Computed values

ScNb2Si2 (space group P4/mbm) by GGA-PBEsol -> volume of the conventional unit cell (Z = 2) 161.2 Å³
VCuCd2 (space group P4/mmm) by PET-OMat-S (machine-learned potential) (remark: not the ground state) -> volume of the conventional unit cell 70.05 Å³, number of atoms in the cell 4
Mn6RuPd (space group Pm-3) by r²SCAN (remark: not the ground state; doubtful) -> volume of the conventional unit cell 118.4 Å³, number of formula units Z 1
AlGa3O6 (space group Pc) by GGA-PBEsol -> volume of the conventional unit cell 183.2 Å³, number of formula units Z 2
TaCrMo4N6 (space group P3m1) by GGA-PBE -> volume of the conventional unit cell (12 atoms) 119.7 Å³
W4Re (space group Fmmm) by r²SCAN -> volume of the conventional unit cell 313.2 Å³, number of formula units Z 4
MnCoCuZn (space group F-43m) by r²SCAN -> volume of the conventional unit cell 197.0 Å³, number of formula units Z 4
C2H6Cl2STe (space group P21) by HSE06+D3 -> volume of the conventional unit cell (24 atoms) 373.7 Å³, volume per atom 15.57 Å³
Cd3HgS4 (space group Pm-3m) by r²SCAN -> volume of the conventional unit cell 163.8 Å³, number of formula units Z 1
LaAuAl5 (space group P4/mmm) by r2SCAN+SOC -> volume of the conventional unit cell 140.2 Å³, number of atoms in the cell 7
WSiP3 (space group R3m) by rev-vdW-DF2 -> volume of the conventional unit cell (hexagonal axes) 245.4 Å³, number of atoms in the cell 15, volume per atom 16.36 Å³
Sc5CuIn4 (space group P4/mmm) by r²SCAN -> volume of the conventional unit cell (10 atoms) 212.8 Å³
Ta2GaAl (space group Pmmm) by GGA-PBEsol -> volume of the conventional unit cell 65.16 Å³, number of atoms in the cell 4, volume per atom 16.29 Å³
Bi2ScLuO6 (space group P3m1) by SevenNet-l3i5 (machine-learned potential) -> volume of the conventional unit cell (Z = 1) 139.2 Å³
Sc4CoCu3 (space group P4/mmm) by MACE-MPA-0 (machine-learned potential) -> volume of the conventional unit cell (8 atoms) 134.2 Å³
Ba8BiRh7F40 (space group P-1) by r²SCAN -> volume of the conventional unit cell (Z = 1) 892.1 Å³
ErCd2 (space group P6/mmm) by r²SCAN -> volume of the conventional unit cell 70.68 Å³, number of atoms in the cell 3
Hf3AuAl3Si2 (space group P-62m) by r²SCAN -> volume of the conventional unit cell (9 atoms) 152.1 Å³
defect chalcopyrite HgAl2Se4 by r²SCAN -> volume of the conventional unit cell 365.3 Å³, number of formula units Z 2
Cd3SSe2 (space group P31m) by HSE -> volume of the conventional unit cell 333.5 Å³, number of formula units Z 2, volume per atom 27.79 Å³
Al3NbMo4 (space group P4/mmm) by GGA-PBEsol -> volume of the conventional unit cell (8 atoms) 123.8 Å³, volume per atom 15.47 Å³
breithauptite (NiSb) (space group P63/mmc) by MACE-MPA-0 (machine-learned potential) -> volume of the conventional unit cell (Z = 2) 71.00 Å³, volume per atom 17.75 Å³
Ge2W2S3Se5 (space group P3m1) by r2SCAN+rVV10 -> volume of the conventional unit cell 248.6 Å³, number of formula units Z 1
SrCa2Co3N3 (space group Cmmm) by r²SCAN -> volume of the conventional unit cell (18 atoms) 284.8 Å³